Formula & Space group & Theory & Result \\
\hline
V2Cr4Ge3C3 & C2/c, no. 15 & r²SCAN & unit cell volume 551.5 Å³; number of atoms in the cell 48 \\
ZrGa2Ge & P4/mmm, no. 123 & LDA & unit cell volume (Z = 1) 66.94 Å³ \\
LaFe4Sb12 & Im-3 & PBEsol & unit cell volume 742.2 Å³; number of formula units Z 2 \\
MgCaCl4 & P2/m, no. 10 & PBE+D3(BJ) & unit cell volume (Z = 1) 148.1 Å³ \\
indium selenide bromide & P3m1, no. 156 & r2SCAN+D3(BJ) & unit cell volume 85.02 Å³; number of formula units Z 1 \\
WCoSi & Pnma, no. 62 & r²SCAN & unit cell volume (Z = 4) 148.3 Å³ \\
CdPbGeO4 & Pmc21 & HSE06 & unit cell volume 195.2 Å³; number of formula units Z 2 \\
xenon & P63/mmc, no. 194 & PET-OMat-S+D3(BJ) (machine-learned potential) & unit cell volume (2 atoms) 126.2 Å³ \\